Computed values

| compound | symmetry | theory | remark | total magnetic moment [μB per formula unit] |
|---|---|---|---|---|
| AgScTe2 | P3m1 | r²SCAN+rVV10 | - | 0.00 |
| orthorhombic silver chromate | - | DFT-HSE06 | - | 0.00 |
| sodium peroxide | Pa-3, cubic | r²SCAN+rVV10 | - | 0.00 |
| SrMn2C2 | I4/mmm, tetragonal | DFT-r2SCAN | other calculations of this phase find no net moment | 4.16 |